DFT results

crystal; symmetry; case; method; remark; result
monoclinic Rb2Cs3H5; #12; -; r²SCAN+rVV10; -; calculated smallest direct gap 2.69 eV
Hf2ZrBi; P4/mmm; -; r²SCAN; -; "Hf-5d N(E_F) per eV per Hf atom 1.03; Zr-4d N(E_F) per eV per Zr atom 1.38; Bi-6s N(E_F) per eV per Bi atom 0.016; Bi-6p N(E_F) per eV per Bi atom 0.11"
monoclinic C32H24N2O2; #5; -; r²SCAN+rVV10; -; "hole effective mass m_h* at 4° from the (001) normal 3.8 mₑ; hole eff. mass (b direction) 7.1 mₑ; hole eff. mass (4° from a) 22 mₑ"
monoclinic ZrPO4F; #15; zirconium interstitial; HSE06; further charges may be stable; (+/0) defect level above the top of the valence band 5.78 eV